First-principles data

Formula & Space group & System & Method & E$_{C}$ − E$_{D}$ (DD-RSH-CAM) [eV] & DD-RSH-CAM acceptor ionisation energy of the defect, measured from the valence band edge [eV] & min(E$_{T}$ − E$_{V}$, E$_{C}$ − E$_{T}$) for the deepest defect level in DD-RSH-CAM [eV] \\
\hline
zinc-blende ZnS & F-43m & P on S's site & the study of a defect in DD-RSH-CAM (in r2SCAN's lattice) & 3.43 & 1.49 & 1.49 \\